Calculated properties

r²SCAN predicts that Zr18SnAs9Te17 [P3m1] (remark: the magnetic order is undecided) has a magnetic moment per atom of 0.03 μB/atom. HSE06+D3 gives lead magnesium oxide (Pb₂₃MgO₂₄) [Amm2, orthorhombic] a magnetic moment per atom of 0.00 μB/atom.